* orthorhombic indium sesquiselenide (In2Se3) (Imm2): r2SCAN+rVV10 C_V,m at 50 K 53.5 J/(mol K), C_V,m at 100 K 90.0 J/(mol K), C_V,m at 200 K 113.5 J/(mol K), C_V,m at 298 K 119.5 J/(mol K), C_V,m at 600 K 123.5 J/(mol K), C_V,m at 1000 K 124.0 J/(mol K) [measured: In2Se3 (phase not stated): heat capacity 126 J/(mol K)]
* trigonal Ni1 O6 Sn1 Te1 (P-31c): r2SCAN+U C_V,m at 50 K 15.3 J/(mol K), C_V,m at 100 K 54.9 J/(mol K), C_V,m at 200 K 123.3 J/(mol K), C_V,m at 298 K 162.9 J/(mol K), C_V,m at 600 K 205.2 J/(mol K), C_V,m at 1000 K 216.9 J/(mol K)
* orthorhombic Cs1 S4 Si1 Tm1 (P2_12_12_1): r2SCAN+rVV10 C_V,m at 50 K 51.8 J/(mol K), C_V,m at 100 K 95.9 J/(mol K), C_V,m at 200 K 137.2 J/(mol K), C_V,m at 298 K 154.0 J/(mol K), C_V,m at 600 K 168.7 J/(mol K), C_V,m at 1000 K 172.2 J/(mol K)
* ethanol (C2H6O) (Pc): r2SCAN+rVV10 C_V,m at 50 K 22.5 J/(mol K), C_V,m at 100 K 40.5 J/(mol K), C_V,m at 200 K 58.5 J/(mol K), C_V,m at 298 K 73.8 J/(mol K), C_V,m at 600 K 122.4 J/(mol K), C_V,m at 1000 K 161.1 J/(mol K)
* rhombohedral S1 Se4 Zn5 (R3m): r2SCAN C_V,m at 50 K 77 J/(mol K), C_V,m at 100 K 158 J/(mol K), C_V,m at 200 K 218 J/(mol K), C_V,m at 298 K 234 J/(mol K), C_V,m at 600 K 246 J/(mol K), C_V,m at 1000 K 248 J/(mol K)
* trigonal Gd2 S2 Te1 (P-3m1): r2SCAN+rVV10 C_V,m at 50 K 47.0 J/(mol K), C_V,m at 100 K 83.0 J/(mol K), C_V,m at 200 K 110.0 J/(mol K), C_V,m at 298 K 117.5 J/(mol K), C_V,m at 600 K 123.0 J/(mol K), C_V,m at 1000 K 124.0 J/(mol K)
* tetragonal Ru3 Ta1 (I4/mmm): r2SCAN C_V,m at 50 K 28.8 J/(mol K), C_V,m at 100 K 67.6 J/(mol K), C_V,m at 200 K 90.0 J/(mol K), C_V,m at 298 K 95.2 J/(mol K), C_V,m at 600 K 98.4 J/(mol K), C_V,m at 1000 K 99.2 J/(mol K)
* monoclinic Ba2 Cu2 S1 Te2 (C2/m): r2SCAN+rVV10 C_V,m at 50 K 91.0 J/(mol K), C_V,m at 100 K 139.3 J/(mol K), C_V,m at 200 K 163.8 J/(mol K), C_V,m at 298 K 169.4 J/(mol K), C_V,m at 600 K 173.6 J/(mol K), C_V,m at 1000 K 174.3 J/(mol K)